Simulation summary

Calculations on Sr2FeH6 (space group Fm-3m) (at 300 K) with r²SCAN yield a κ_lat of 17 W m⁻¹ K⁻¹, a lattice contribution to thermal conductivity in the isotopically pure limit of 17 W m⁻¹ K⁻¹, a lattice thermal conductivity at a grain size of 100 nm of 9.2 W m⁻¹ K⁻¹, a lattice thermal diffusivity (D_lat) of 9.8 mm²/s, an isochoric heat capacity per unit volume of 1.71 MJ/(m³ K) and a heat-capacity-weighted mean anharmonic linewidth relative to frequency (%) of 1.7. With r²SCAN, we obtain for magnesium zinc fluoride (Mg2ZnF6) (space group P-3m1, No. 164) (at 600 K) a κ_lat of 2.4 W m⁻¹ K⁻¹, a lattice contribution to thermal conductivity in the isotopically pure limit of 2.4 W m⁻¹ K⁻¹, a lattice thermal conductivity at a grain size of 100 nm of 2.2 W m⁻¹ K⁻¹, a lattice thermal diffusivity (D_lat) of 0.68 mm²/s, an isochoric heat capacity per unit volume of 3.51 MJ/(m³ K) and a heat-capacity-weighted mean anharmonic linewidth relative to frequency (%) of 5.3. Calculations on Bi3O4Cl (space group C2/c, No. 15) (at 300 K) with r²SCAN yield a κ_lat of 1.0 W m⁻¹ K⁻¹, a lattice contribution to thermal conductivity in the isotopically pure limit of 1.0 W m⁻¹ K⁻¹, a lattice thermal conductivity at a grain size of 100 nm of 0.93 W m⁻¹ K⁻¹, a lattice thermal diffusivity (D_lat) of 0.55 mm²/s, an isochoric heat capacity per unit volume of 1.87 MJ/(m³ K) and a heat-capacity-weighted mean anharmonic linewidth relative to frequency (%) of 4.3. Calculations on copper chromium hafnium selenide (Cu2Cr3HfSe8) (space group R-3m, No. 166) (at 300 K) with r²SCAN (remark: metallic, and in good metals electrons carry most of the heat; the lattice part leaves out scattering by electrons, so may be too high) yield a κ_lat of 5.1 W m⁻¹ K⁻¹, a lattice contribution to thermal conductivity in the isotopically pure limit of 5.1 W m⁻¹ K⁻¹, a lattice thermal conductivity at a grain size of 100 nm of 2.5 W m⁻¹ K⁻¹, a lattice thermal diffusivity (D_lat) of 2.7 mm²/s, an isochoric heat capacity per unit volume of 1.88 MJ/(m³ K) and a heat-capacity-weighted mean anharmonic linewidth relative to frequency (%) of 1.2. Calculations on intermetallic TaMnIrAl (space group F-43m, No. 216) (at 600 K) with r²SCAN yield a κ_lat of 13 W m⁻¹ K⁻¹, a lattice contribution to thermal conductivity in the isotopically pure limit of 13 W m⁻¹ K⁻¹, a lattice thermal conductivity at a grain size of 100 nm of 8.4 W m⁻¹ K⁻¹, a lattice thermal diffusivity (D_lat) of 4.6 mm²/s, an isochoric heat capacity per unit volume of 2.88 MJ/(m³ K) and a heat-capacity-weighted mean anharmonic linewidth relative to frequency (%) of 0.69. With r²SCAN, we obtain for palladium titanium fluoride (PdTiF6) (space group R-3, No. 148) (at 600 K) a κ_lat of 2.3 W m⁻¹ K⁻¹, a lattice contribution to thermal conductivity in the isotopically pure limit of 2.3 W m⁻¹ K⁻¹, a lattice thermal conductivity at a grain size of 100 nm of 2.0 W m⁻¹ K⁻¹, a lattice thermal diffusivity (D_lat) of 0.80 mm²/s, an isochoric heat capacity per unit volume of 2.91 MJ/(m³ K) and a heat-capacity-weighted mean anharmonic linewidth relative to frequency (%) of 7.9. As measured, Cu2GeS3 (high-temperature modification, F-43m) has a thermal conductivity of 1.2 W/(m K) (sample with excess chalcogen) and a thermal conductivity of 1.2 W/(m K) (sample with excess S). With r²SCAN, we obtain for Cu2GeS3 (copper germanium sulfide) (space group Imm2, No. 44) (at 300 K) a κ_lat (a axis) of 7.6 W m⁻¹ K⁻¹, a lattice thermal conductivity along the b axis of 7.2 W m⁻¹ K⁻¹ and a phonon thermal conductivity parallel to c of 6.4 W m⁻¹ K⁻¹. With r2SCAN+rVV10, we obtain for SrTeS3 (space group Pna2_1, No. 33) (at 300 K) a κ_lat of 0.62 W m⁻¹ K⁻¹, a lattice contribution to thermal conductivity in the isotopically pure limit of 0.62 W m⁻¹ K⁻¹, a lattice thermal conductivity at a grain size of 100 nm of 0.56 W m⁻¹ K⁻¹, a lattice thermal diffusivity (D_lat) of 0.43 mm²/s, an isochoric heat capacity per unit volume of 1.45 MJ/(m³ K) and a heat-capacity-weighted mean anharmonic linewidth relative to frequency (%) of 5.2. With r²SCAN, we obtain for zinc tin sulfide (Zn2SnS4) (space group I-42m, No. 121) (at 600 K) a κ_lat of 4.5 W m⁻¹ K⁻¹, a lattice contribution to thermal conductivity in the isotopically pure limit of 4.6 W m⁻¹ K⁻¹, a lattice thermal conductivity at a grain size of 100 nm of 2.6 W m⁻¹ K⁻¹, a lattice thermal diffusivity (D_lat) of 2.5 mm²/s, an isochoric heat capacity per unit volume of 1.79 MJ/(m³ K) and a heat-capacity-weighted mean anharmonic linewidth relative to frequency (%) of 2.8. With r2SCAN+rVV10, we obtain for CuPS4 (space group C2/c, No. 15) (at 300 K) a κ_lat of 2.6 W m⁻¹ K⁻¹, a lattice contribution to thermal conductivity in the isotopically pure limit of 2.6 W m⁻¹ K⁻¹, a lattice thermal conductivity at a grain size of 100 nm of 2.3 W m⁻¹ K⁻¹, a lattice thermal diffusivity (D_lat) of 1.8 mm²/s, an isochoric heat capacity per unit volume of 1.46 MJ/(m³ K) and a heat-capacity-weighted mean anharmonic linewidth relative to frequency (%) of 3.9. With r2SCAN+rVV10, we obtain for ZrSe3 (zirconium triselenide) (space group P2_1/m, No. 11) (at 600 K) a κ_lat of 2.1 W m⁻¹ K⁻¹, a lattice contribution to thermal conductivity in the isotopically pure limit of 2.1 W m⁻¹ K⁻¹, a lattice thermal conductivity at a grain size of 100 nm of 1.6 W m⁻¹ K⁻¹, a lattice thermal diffusivity (D_lat) of 1.2 mm²/s, an isochoric heat capacity per unit volume of 1.70 MJ/(m³ K) and a heat-capacity-weighted mean anharmonic linewidth relative to frequency (%) of 5.1. With r²SCAN, we obtain for yttrium palladium oxide (Y2Pd2O5) (space group P4_2/m, No. 84) (at 300 K) a κ_lat (a axis) of 6.7 W m⁻¹ K⁻¹, a lattice thermal conductivity along the b axis of 6.7 W m⁻¹ K⁻¹ and a phonon thermal conductivity parallel to c of 8.7 W m⁻¹ K⁻¹. With r²SCAN, we obtain for lanthanum silver oxide (LaAg2O4) (space group C2/c, No. 15) (at 300 K) a κ_lat (a axis) of 11 W m⁻¹ K⁻¹, a lattice thermal conductivity along the b axis of 11 W m⁻¹ K⁻¹ and a phonon thermal conductivity parallel to c of 11 W m⁻¹ K⁻¹. Calculations on GdSI (space group Pmmn, No. 59) (at 300 K) with r2SCAN+rVV10 yield a κ_lat (a axis) of 2.8 W m⁻¹ K⁻¹, a lattice thermal conductivity along the b axis of 2.7 W m⁻¹ K⁻¹ and a phonon thermal conductivity parallel to c of 0.42 W m⁻¹ K⁻¹. Calculations on NiCo(TeO3)2 (space group C2, No. 5) (at 600 K) with r2SCAN+U yield a κ_lat of 1.5 W m⁻¹ K⁻¹, a lattice contribution to thermal conductivity in the isotopically pure limit of 1.5 W m⁻¹ K⁻¹, a lattice thermal conductivity at a grain size of 100 nm of 1.3 W m⁻¹ K⁻¹, a lattice thermal diffusivity (D_lat) of 0.55 mm²/s, an isochoric heat capacity per unit volume of 2.70 MJ/(m³ K) and a heat-capacity-weighted mean anharmonic linewidth relative to frequency (%) of 6.6. With r2SCAN+U, we obtain for GdCrTeO6 (space group P-31c, No. 163) (at 300 K) a κ_lat of 10 W m⁻¹ K⁻¹, a lattice contribution to thermal conductivity in the isotopically pure limit of 10 W m⁻¹ K⁻¹, a lattice thermal conductivity at a grain size of 100 nm of 6.7 W m⁻¹ K⁻¹, a lattice thermal diffusivity (D_lat) of 4.2 mm²/s, an isochoric heat capacity per unit volume of 2.42 MJ/(m³ K) and a heat-capacity-weighted mean anharmonic linewidth relative to frequency (%) of 0.80. Calculations on Y3O4Cl (space group Cmcm) (at 600 K) with r²SCAN yield a κ_lat of 2.4 W m⁻¹ K⁻¹, a lattice contribution to thermal conductivity in the isotopically pure limit of 2.4 W m⁻¹ K⁻¹, a lattice thermal conductivity at a grain size of 100 nm of 2.1 W m⁻¹ K⁻¹, a lattice thermal diffusivity (D_lat) of 1.0 mm²/s, an isochoric heat capacity per unit volume of 2.31 MJ/(m³ K) and a heat-capacity-weighted mean anharmonic linewidth relative to frequency (%) of 5.9. With r2SCAN+U, we obtain for barium manganese vanadium oxide (BaMn2V2O8) (space group I4_1/acd, No. 142) (at 300 K) a κ_lat of 2.0 W m⁻¹ K⁻¹, a lattice contribution to thermal conductivity in the isotopically pure limit of 2.0 W m⁻¹ K⁻¹, a lattice thermal conductivity at a grain size of 100 nm of 1.7 W m⁻¹ K⁻¹, a lattice thermal diffusivity (D_lat) of 0.82 mm²/s, an isochoric heat capacity per unit volume of 2.41 MJ/(m³ K) and a heat-capacity-weighted mean anharmonic linewidth relative to frequency (%) of 2.7. With r2SCAN+rVV10, we obtain for BaCaMgAs2 (space group Cmc21) (at 600 K) a κ_lat (a axis) of 1.5 W m⁻¹ K⁻¹, a lattice thermal conductivity along the b axis of 0.95 W m⁻¹ K⁻¹ and a phonon thermal conductivity parallel to c of 1.1 W m⁻¹ K⁻¹. Calculations on ZnCN2 (zinc cyanamide) (space group I-42d, No. 122) (at 600 K) with r²SCAN yield a κ_lat of 2.8 W m⁻¹ K⁻¹, a lattice contribution to thermal conductivity in the isotopically pure limit of 2.8 W m⁻¹ K⁻¹, a lattice thermal conductivity at a grain size of 100 nm of 2.3 W m⁻¹ K⁻¹, a lattice thermal diffusivity (D_lat) of 1.1 mm²/s, an isochoric heat capacity per unit volume of 2.63 MJ/(m³ K) and a heat-capacity-weighted mean anharmonic linewidth relative to frequency (%) of 7.7. With r²SCAN, we obtain for α-BP3N6 (at 300 K) a κ_lat (a axis) of 83 W m⁻¹ K⁻¹, a lattice thermal conductivity along the b axis of 88 W m⁻¹ K⁻¹ and a phonon thermal conductivity parallel to c of 78 W m⁻¹ K⁻¹. With r2SCAN+U, we obtain for MnTi(BO3)2 (space group R-3) (at 600 K) a κ_lat (a axis) of 5.3 W m⁻¹ K⁻¹, a lattice thermal conductivity along the b axis of 5.3 W m⁻¹ K⁻¹ and a phonon thermal conductivity parallel to c of 3.7 W m⁻¹ K⁻¹. Calculations on rubidium lutetium scandium sulfide (Rb2LuScS4) (space group P-3m1, No. 164) (at 300 K) with r2SCAN+rVV10 yield a κ_lat of 4.2 W m⁻¹ K⁻¹, a lattice contribution to thermal conductivity in the isotopically pure limit of 4.3 W m⁻¹ K⁻¹, a lattice thermal conductivity at a grain size of 100 nm of 2.9 W m⁻¹ K⁻¹, a lattice thermal diffusivity (D_lat) of 2.7 mm²/s, an isochoric heat capacity per unit volume of 1.56 MJ/(m³ K) and a heat-capacity-weighted mean anharmonic linewidth relative to frequency (%) of 1.5. With r2SCAN+rVV10, we obtain for RbBa4Sb3O (space group I4/mcm, No. 140) (at 300 K) a κ_lat (a axis) of 1.0 W m⁻¹ K⁻¹, a lattice thermal conductivity along the b axis of 1.0 W m⁻¹ K⁻¹ and a phonon thermal conductivity parallel to c of 1.3 W m⁻¹ K⁻¹. Calculations on ZnAlON (space group Pmc2_1, No. 26) (at 300 K) with r²SCAN yield a κ_lat of 26 W m⁻¹ K⁻¹, a lattice contribution to thermal conductivity in the isotopically pure limit of 27 W m⁻¹ K⁻¹, a lattice thermal conductivity at a grain size of 100 nm of 11 W m⁻¹ K⁻¹, a lattice thermal diffusivity (D_lat) of 9.8 mm²/s, an isochoric heat capacity per unit volume of 2.63 MJ/(m³ K) and a heat-capacity-weighted mean anharmonic linewidth relative to frequency (%) of 1.0. Calculations on nickel chromium oxide (Ni3Cr2O8) (space group C222_1, No. 20) (at 600 K) with r2SCAN+U yield a κ_lat (a axis) of 4.9 W m⁻¹ K⁻¹, a lattice thermal conductivity along the b axis of 4.1 W m⁻¹ K⁻¹ and a phonon thermal conductivity parallel to c of 5.7 W m⁻¹ K⁻¹. Calculations on MgSe2O5 (magnesium diselenite) (space group Pbcn, No. 60) (at 300 K) with r²SCAN yield a κ_lat (a axis) of 3.8 W m⁻¹ K⁻¹, a lattice thermal conductivity along the b axis of 2.3 W m⁻¹ K⁻¹ and a phonon thermal conductivity parallel to c of 3.1 W m⁻¹ K⁻¹. Calculations on SrTiSi3O9 (space group P-6c2, No. 188) (at 300 K) with r²SCAN yield a κ_lat of 3.0 W m⁻¹ K⁻¹, a lattice contribution to thermal conductivity in the isotopically pure limit of 3.0 W m⁻¹ K⁻¹, a lattice thermal conductivity at a grain size of 100 nm of 2.5 W m⁻¹ K⁻¹, a lattice thermal diffusivity (D_lat) of 1.4 mm²/s, an isochoric heat capacity per unit volume of 2.10 MJ/(m³ K) and a heat-capacity-weighted mean anharmonic linewidth relative to frequency (%) of 2.1. With r2SCAN+U, we obtain for platinum chromium oxide (PtCr2O6) (space group Pnnm, No. 58) (at 600 K) a κ_lat (a axis) of 7.6 W m⁻¹ K⁻¹, a lattice thermal conductivity along the b axis of 15 W m⁻¹ K⁻¹ and a phonon thermal conductivity parallel to c of 13 W m⁻¹ K⁻¹. Calculations on calcium zinc phosphide (CaZnP) (space group C2/m, No. 12) (at 300 K) with r²SCAN yield a κ_lat (a axis) of 6.3 W m⁻¹ K⁻¹, a lattice thermal conductivity along the b axis of 5.0 W m⁻¹ K⁻¹ and a phonon thermal conductivity parallel to c of 4.2 W m⁻¹ K⁻¹. With r²SCAN, we obtain for Na2ReO3 (space group P63/mcm) (at 300 K) a κ_lat of 3.2 W m⁻¹ K⁻¹, a lattice contribution to thermal conductivity in the isotopically pure limit of 3.2 W m⁻¹ K⁻¹, a lattice thermal conductivity at a grain size of 100 nm of 2.2 W m⁻¹ K⁻¹, a lattice thermal diffusivity (D_lat) of 1.3 mm²/s, an isochoric heat capacity per unit volume of 2.49 MJ/(m³ K) and a heat-capacity-weighted mean anharmonic linewidth relative to frequency (%) of 3.2. Calculations on β-ytterbium disilicate (at 600 K) with r²SCAN yield a κ_lat (a axis) of 4.6 W m⁻¹ K⁻¹, a lattice thermal conductivity along the b axis of 2.9 W m⁻¹ K⁻¹ and a phonon thermal conductivity parallel to c of 3.5 W m⁻¹ K⁻¹.